r2SCAN run on FrFeCoAs₂ (space group P4/nmm, no. 129), transition: Néel finished: energy of the disordered local moment (DLM) state above the ordered state = 74 meV per spin, local magnetic moment ratio m_disordered/m_ordered = 101 %, pressure change on spin disordering = 0.9 GPa